Calculated properties

## Dy6NpO12 (space group R-3)
an independent-particle absorption spectrum (r²SCAN, shifted to HSE06's gap) results
Vd: 34.2
static birefringence Δn (IPA): 0.051
polarization anisotropy of the absorption onset: 0.07 eV
n(0) (IPA): 1.99
electronic contribution to the relative permittivity at the independent-particle level: 3.96
theoretical maximum solar cell efficiency for a film 100 nm thick: 0.0 %